Crystal  Space group  Case  Functional  Remark  Result  measured
Ca1 F6 Mg1 Zn1  P3̄1c  -  r²SCAN  -  isochoric specific heat at 298 K 0.781 J/(g K)  -
Fe1 I1 O6 Pb1  P312  -  r²SCAN  -  energy above hull 0.0 meV/atom; cohesive energy 3.82 eV/atom; density 6.36 g/cm³; formation energy with spin-orbit coupling -0.904 eV/atom  -
Al1 Ge1 Se1  P6₃mc  -  HSE06  -  calculated band gap 1.17 eV  -
TiIr  Cmmm  -  r²SCAN  -  bulk modulus 242 GPa  -
Ni4 Si1 Zn3  P4/mmm  -  r²SCAN  -  resistivity times mean free path along worst axis 11.0 ×10⁻¹⁶ Ω m²  -
Ni3 Rh2  R3̄m  -  r²SCAN  -  resistivity times mean free path along worst axis 8.82 ×10⁻¹⁶ Ω m²; spin polarisation of current 18 %  -
Ag1 O5 Ti1 V1  P1̄  -  r²SCAN  -  volume 12.2 Å³/atom  -
Ho1 O2 Rb1  R3̄m  -  r²SCAN  -  quadrupole coupling size (O) 0.100 MHz; highest NQR line (O) 0.030 MHz  -
(010)-oriented Nb4 Ni1 surface  Fmmm  8.6 Å slab  SOGGA  -  density of states within about 0.2 eV of the Fermi level 1.138 states/eV per atom  -
AuSnBi  I4mm  -  r²SCAN  -  density of states within about 0.2 eV of the Fermi level 0.388 states/eV per atom; mean Fermi velocity 9.273 10⁵ m/s  -
L12 FePd3  Pm-3m  -  OFR2  -  net moment 1.08 μB/atom  saturation moment per atom = 0.975 μB (Cu3Au type (L1_2))
4H-BaMnO3  P63/mmc  -  r²SCAN+U  -  density 6.26 g/cm³; energy above competing phases 10 meV/atom  BaMnO3 (β, hexagonal, P63/mmc): density = 6.11 g/cm³ (X-ray density)
Bi1 Co3 O8  P2₁  -  r²SCAN+U  -  calculated least direct gap 1.16 eV; calculated band gap with spin-orbit coupling 1.05 eV  -
Cs1 F6 Sc1 Sn1  P3  -  r²SCAN shifted to the HSE06 gap  -  refractive index at 589 nm (across c) 1.60; refractive index at 589 nm (along c) 1.55  -
Cu3 Ge1 Y1  P4mm  -  rev-vdW-DF2  -  energy of formation -0.32 eV/atom  -
perovskite LaLuO₃ (100)/tetragonal CuGaSe₂ (110)  -  -  r²SCAN+rVV10 with HSE06 band edges  -  valence offset (film less substrate) -2.28 eV; conduction offset (film less substrate) 2.91 eV  -
Hf2Zn  I4/mcm  -  r²SCAN  -  mean Bader basin volume (Hf) 19.1 Å³; mean Bader basin volume (Zn) 18.9 Å³  -
(110)-oriented cubic LaAlO₃ surface  -  top layer a half layer of O, then LaAlO  r²SCAN  -  outer atoms move out from slab middle (O) -0.31 Å  -
O7 Pb1 Ti3  P2₁/m  antisite Ti on the Pb sublattice (Ti_Pb)  r²SCAN with HSE06 band edges  further charges may be stable  transition level above valence band (+2/+1) 2.86 eV  -
orthorhombic Sb₂Se₃  -  -  r²SCAN+rVV10  -  electron mass (along b) 0.16 m_e; electron mass (along c) 0.91 m_e; electron mass (along a) 6.4 m_e  electron mass = 2.2 m_e
Ag1 Au2 In1  I4̄m2  -  r²SCAN  -  elastic constant (C11) 133 GPa; elastic constant (C12) 118 GPa; elastic constant (C13) 101 GPa; elastic constant (C33) 130 GPa; elastic constant (C44) 27.1 GPa; elastic constant (C66) 41.0 GPa  -
tetragonal SrTiO₃  I4/mcm  +2.4% shear, axes [110] and [001]  r²SCAN  -  energy relative to the unstrained cell 2.340 meV/atom; shear stress 2.730 GPa  -
Ba1 Bi2 O1 Sr3  I4mm  -  r²SCAN+rVV10 and r²SCAN  signs depend on the cell's orientation  piezoelectric strain coefficient (d15) 4.7 pC/N; piezoelectric strain coefficient (d31) 5.4 pC/N; piezoelectric strain coefficient (d33) -22.6 pC/N  -
C1 La2 O7 Si1  P1̄  temp. 300 K  r²SCAN  -  cubic forces at classical thermal displacements percent of harmonic 13; four phonon percent of heat carrying phonons scattering 13; tunnelling percent of conductivity 15  -